DFT results

According to PBE+U, Ni2B2O5 in P-1 (remark: another spin order may be lower) has a magnetic moment of 2.00 μB/formula unit.

According to r2SCAN+U, La3TiO6 in P-1 has a magnetic moment of 0.00 μB/formula unit.

According to r2SCAN+rVV10, hexagonal BiSi2Se6 in P63/mcm has a magnetic moment of 0.00 μB/formula unit.

At the DFT-r2SCAN level, orthorhombic BaIn2Pb6 in Immm shows a magnetic moment of 0.00 μB/formula unit.

According to r2SCAN+rVV10, orthorhombic RbGeIBr2 in Amm2 has a magnetic moment of 0.00 μB/formula unit.

At the DFT-r2SCAN level, cubic MnAu7 in Fm-3m shows a magnetic moment of 0.00 μB/formula unit.

According to DFT-PBE, rhombohedral Cs3CrMoF9 in R3m has a magnetic moment of 0.00 μB/formula unit.

According to r2SCAN+rVV10, SrHgSn in F-43m has a magnetic moment of 0.00 μB/formula unit.

At the DFT-PBEsol level, rhombohedral NiMn in R-3m shows a magnetic moment of 0.28 μB/formula unit.

At the DFT-r2SCAN level, rhombohedral MgBe5N4 in R3m shows a magnetic moment of 0.00 μB/formula unit.

At the DFT-r2SCAN level, AgTmS2 in R-3m (remark: another spin order may be lower) shows a magnetic moment of 1.98 μB/formula unit.

According to r2SCAN+rVV10, trigonal In2Ga4O9 in P-3c1 has a magnetic moment of 0.00 μB/formula unit.

At the WC level, rhombohedral FeBi6O12 in R-3 (remark: another spin order may be lower) shows a magnetic moment of 2.97 μB/formula unit.

According to DFT-PBE, tetragonal SrNi2Si2 in I4/mmm has a magnetic moment of 0.00 μB/formula unit.

According to DFT-r2SCAN, orthorhombic Co3Ga2Ge2 in Immm has a magnetic moment of 1.46 μB/formula unit.

At the DFT-HSE06 level, stannite Cu2MgSnSe4 shows a magnetic moment of 0.00 μB/formula unit.

According to DFT-r2SCAN, LiGaSi2O6 clinopyroxene in C2/c has a magnetic moment of 0.00 μB/formula unit.

At the DFT-r2SCAN level, rhombohedral HfTi2Cr2N5 in R-3m (remark: not the ground state) shows a magnetic moment of 5.0 μB/formula unit.

According to r2SCAN+rVV10, trigonal K2Pt2Zn3C6 in P-3m1 has a magnetic moment of 0.00 μB/formula unit.

According to DFT-r2SCAN, orthorhombic YBO3 in P212121 has a magnetic moment of 0.00 μB/formula unit.

At the PBEsol+U level, rhombohedral MnNiTi2O6 in R3 (remark: not the ground state) shows a magnetic moment of 7.0 μB/formula unit.

According to r2SCAN+rVV10, monoclinic Rb2MnNp2S6 in C2/m has a magnetic moment of 0.00 μB/formula unit.

According to DFT-r2SCAN, trigonal CrTaNbN3 in P3m1 (remark: another spin order may be lower) has a magnetic moment of 2.32 μB/formula unit.

At the r2SCAN+rVV10 level, rhombohedral La7NBr12 in R-3 shows a magnetic moment of 1.97 μB/formula unit.